Task: estimate the DFT-r2SCAN result for Mg2HfRu2 in I4/mmm.
Answer: volume of the unit cell 168.8 Å³ and number of atoms in the cell 10

Q: What does DFT-r2SCAN give for Bi12TiO20 in I23?
A: The volume of the unit cell (Z = 2) is 1067 Å³.

Q: What does MACE-MPA-0 (machine-learned potential) give for Hf4Ni4AlSn in P4/m, tetragonal?
A: The volume of the unit cell is 164.9 Å³ and the number of atoms in the cell is 10.

Q: What does DFT-r2SCAN give for NaNb6O5(BO3)2 in P-3m1?
A: The volume of the unit cell is 244.4 Å³ and the number of formula units Z is 1.

Q: What does PET-MAD-S 1.6 (machine-learned potential) give for MgCu2Se2 in P-4m2, tetragonal?
A: The volume of the unit cell is 97.75 Å³ and the number of formula units Z is 1.

Q: What does r²SCAN+rVV10 give for Tl2InBSe6 in P1, triclinic?
A: The volume of the unit cell (Z = 1) is 270.4 Å³ and the volume per atom is 27.04 Å³.

Q: What does rev-vdW-DF2 give for LiPO2F2 in P-421m, tetragonal?
A: The volume of the unit cell (12 atoms) is 157.8 Å³ and the volume per atom is 13.15 Å³.

Q: What does DFT-r2SCAN give for Mg2CdZnS4 in Pmn21, orthorhombic?
A: The volume of the unit cell is 360.0 Å³, the number of atoms in the cell is 16 and the volume per atom is 22.50 Å³.

Q: What does DFT-PBEsol give for CaAl2S4 in I422, tetragonal?
A: The volume of the unit cell (Z = 2) is 296.5 Å³.

Task: estimate the DFT-PBE result for RuFeSi4 in R-3m.
Answer: volume of the unit cell (hexagonal axes) 255.5 Å³ and number of atoms in the cell 18

Task: estimate the DFT-r2SCAN result for Tm2O3 in Pmn21, orthorhombic.
Answer: volume of the unit cell 133.5 Å³ and number of formula units Z 2

Q: What does HSE06+D3(BJ) give for Li2IrI2Br4 in C2/m, monoclinic?
A: The volume of the unit cell (18 atoms) is 452.3 Å³.